{"compound": "Na8Se3S", "space_group": "Pm-3m", "method": "r2SCAN", "alloy formation enthalpy from the Fm-3m parent compounds Na2Se and Na2S [meV atom⁻¹]": 3.240}